First-principles data

[r²SCAN] Na₈Cu₅O₁₀ in Cm: unit-cell volume (Z = 2) = 599.4 Å³, volume per atom = 13.03 Å³
[PET-OMat-S (machine-learned potential)] Fe7Mo6 in R-3m: cell volume V (hexagonal axes) = 501.0 Å³, number of atoms in the cell = 39
[r²SCAN] TlHo₅Te₄ in I4/m: unit cell volume = 577.6 Å³, number of atoms in the cell = 20
[PBE] thiogallate-type cadmium thioaluminate: unit cell volume (Z = 2) = 326.2 Å³